[HSE06 + spin-orbit coupling] wurtzite InP, p-type carriers: thermoelectric power at 600 K and a carrier density of 1e+18 cm⁻³ = 591 uV/K, thermoelectric power at 600 K and a carrier density of 1e+19 cm⁻³ = 394 uV/K, thermoelectric power at 600 K and a carrier density of 1e+20 cm⁻³ = 211 uV/K, thermoelectric power at 600 K and a carrier density of 1e+21 cm⁻³ = 81 uV/K
[HSE06 + spin-orbit coupling] Sr3SbN (space group P63/mmc), holes: thermoelectric power at 600 K and a carrier density of 1e+18 cm⁻³ = 429 uV/K, thermoelectric power at 600 K and a carrier density of 1e+19 cm⁻³ = 240 uV/K, thermoelectric power at 600 K and a carrier density of 1e+20 cm⁻³ = 105 uV/K
[r2SCAN + spin-orbit coupling] Ba2SrUO6 (barium strontium uranium oxide) (space group P21/c), negative charge carriers (e⁻) (remark: The electrons are so heavy that they may hop rather than move in bands, which the calculation assumes): thermoelectric power at 600 K and a carrier density of 1e+18 cm⁻³ = -805 uV/K, thermoelectric power at 600 K and a carrier density of 1e+19 cm⁻³ = -606 uV/K, thermoelectric power at 600 K and a carrier density of 1e+20 cm⁻³ = -407 uV/K, thermoelectric power at 600 K and a carrier density of 1e+21 cm⁻³ = -202 uV/K
[r2SCAN + spin-orbit coupling] Sr2ZnP2 (strontium zinc phosphide) (space group Cmc21), negative charge carriers (e⁻): thermoelectric power at 600 K and a carrier density of 1e+18 cm⁻³ = -533 uV/K, thermoelectric power at 600 K and a carrier density of 1e+19 cm⁻³ = -337 uV/K, thermoelectric power at 600 K and a carrier density of 1e+20 cm⁻³ = -159 uV/K, thermoelectric power at 600 K and a carrier density of 1e+21 cm⁻³ = -65 uV/K
[HSE06 + spin-orbit coupling] K2PbBe2F8 (potassium lead beryllium fluoride) (space group R-3m), negative charge carriers (e⁻): thermoelectric power at 600 K and a carrier density of 1e+18 cm⁻³ = -769 uV/K, thermoelectric power at 600 K and a carrier density of 1e+19 cm⁻³ = -570 uV/K, thermoelectric power at 600 K and a carrier density of 1e+20 cm⁻³ = -372 uV/K, thermoelectric power at 600 K and a carrier density of 1e+21 cm⁻³ = -171 uV/K
[r2SCAN + spin-orbit coupling] MgS (magnesium sulfide) (space group R3m), negative charge carriers (e⁻): thermoelectric power at 600 K and a carrier density of 1e+18 cm⁻³ = -413 uV/K, thermoelectric power at 600 K and a carrier density of 1e+19 cm⁻³ = -221 uV/K, thermoelectric power at 600 K and a carrier density of 1e+20 cm⁻³ = -83 uV/K
[HSE06 + spin-orbit coupling] RuBr3 (ruthenium bromide) (space group Pmmn), p-type carriers: thermoelectric power at 600 K and a carrier density of 1e+18 cm⁻³ = 806 uV/K, thermoelectric power at 600 K and a carrier density of 1e+19 cm⁻³ = 610 uV/K, thermoelectric power at 600 K and a carrier density of 1e+20 cm⁻³ = 412 uV/K, thermoelectric power at 600 K and a carrier density of 1e+21 cm⁻³ = 214 uV/K
[HSE06 + spin-orbit coupling] Ca3PbH2 (calcium lead hydride) (space group Cmcm), p-type carriers: thermoelectric power at 600 K and a carrier density of 1e+18 cm⁻³ = -3 uV/K, thermoelectric power at 600 K and a carrier density of 1e+19 cm⁻³ = 263 uV/K, thermoelectric power at 600 K and a carrier density of 1e+20 cm⁻³ = 146 uV/K, thermoelectric power at 600 K and a carrier density of 1e+21 cm⁻³ = 85 uV/K
[hybrid DFT (HSE06)] RbPrS2 (rubidium praseodymium sulfide) (space group R-3m), p-type carriers: thermoelectric power at 600 K and a carrier density of 1e+18 cm⁻³ = 682 uV/K, thermoelectric power at 600 K and a carrier density of 1e+19 cm⁻³ = 484 uV/K, thermoelectric power at 600 K and a carrier density of 1e+20 cm⁻³ = 292 uV/K, thermoelectric power at 600 K and a carrier density of 1e+21 cm⁻³ = 141 uV/K
[HSE06 + spin-orbit coupling] BaZnGe (barium zinc germanide) (space group P63/mmc), p-type carriers: thermoelectric power at 600 K and a carrier density of 1e+18 cm⁻³ = -2 uV/K, thermoelectric power at 600 K and a carrier density of 1e+19 cm⁻³ = -2 uV/K, thermoelectric power at 600 K and a carrier density of 1e+21 cm⁻³ = 26 uV/K
[HSE06 + spin-orbit coupling] chalcopyrite GeMgSb2, negative charge carriers (e⁻): thermoelectric power at 600 K and a carrier density of 1e+18 cm⁻³ = -585 uV/K, thermoelectric power at 600 K and a carrier density of 1e+19 cm⁻³ = -392 uV/K, thermoelectric power at 600 K and a carrier density of 1e+20 cm⁻³ = -222 uV/K, thermoelectric power at 600 K and a carrier density of 1e+21 cm⁻³ = -86 uV/K
[HSE06 + spin-orbit coupling] Li2NbO3 (lithium niobium oxide) (space group C2/m), p-type carriers: thermoelectric power at 600 K and a carrier density of 1e+18 cm⁻³ = 722 uV/K, thermoelectric power at 600 K and a carrier density of 1e+19 cm⁻³ = 524 uV/K, thermoelectric power at 600 K and a carrier density of 1e+20 cm⁻³ = 328 uV/K, thermoelectric power at 600 K and a carrier density of 1e+21 cm⁻³ = 151 uV/K